Calculated properties

[r²SCAN+U] InCoLa2O6 (P2_1/c), for T = 600 K: cubic forces at classical thermal displacements percent of harmonic = 21, four phonon percent of heat carrying phonons scattering = 11, tunnelling percent of conductivity = 25
[r²SCAN+rVV10] Cu2As2Se5 (C2/m), for T = 300 K: cubic forces at classical thermal displacements percent of harmonic = 21, four phonon percent of heat carrying phonons scattering = 15, tunnelling percent of conductivity = 14
[r2SCAN] MAX-phase GaV2C, for T = 600 K: cubic forces at classical thermal displacements percent of harmonic = 18, four phonon percent of heat carrying phonons scattering = 11, tunnelling percent of conductivity = 1
[r2SCAN] Ca3GeO4Cl2 (Pnma), for T = 300 K: cubic forces at classical thermal displacements percent of harmonic = 17, four phonon percent of heat carrying phonons scattering = 14, tunnelling percent of conductivity = 39
[r2SCAN] RuMgSbO6 (P4_2nm), for T = 300 K: cubic forces at classical thermal displacements percent of harmonic = 14, four phonon percent of heat carrying phonons scattering = 3, tunnelling percent of conductivity = 1
[r2SCAN] HgZn3S4 (P-43m), at 300 K: cubic forces at classical thermal displacements percent of harmonic = 22, four phonon percent of heat carrying phonons scattering = 26, tunnelling percent of conductivity = 4
[r2SCAN] D019 Ir3Mo, for T = 300 K: cubic forces at classical thermal displacements percent of harmonic = 13, four phonon percent of heat carrying phonons scattering = 13, tunnelling percent of conductivity = 1
[r2SCAN] Cd2V2O7 (C2/m), at 300 K: cubic forces at classical thermal displacements percent of harmonic = 16, four phonon percent of heat carrying phonons scattering = 19, tunnelling percent of conductivity = 16
[r²SCAN+rVV10] NiAs-type ScTe, for T = 600 K: cubic forces at classical thermal displacements percent of harmonic = 27, four phonon percent of heat carrying phonons scattering = 16, tunnelling percent of conductivity = 2
[r2SCAN] Sr2MnHfS5 (Cmc21), at 300 K: cubic forces at classical thermal displacements percent of harmonic = 19, four phonon percent of heat carrying phonons scattering = 11, tunnelling percent of conductivity = 13
[r²SCAN+rVV10] SnAg2SrSeS3 (P1), for T = 300 K: cubic forces at classical thermal displacements percent of harmonic = 22, four phonon percent of heat carrying phonons scattering = 19, tunnelling percent of conductivity = 32
[r²SCAN+U] MnV4O12 (C2), at 300 K: cubic forces at classical thermal displacements percent of harmonic = 15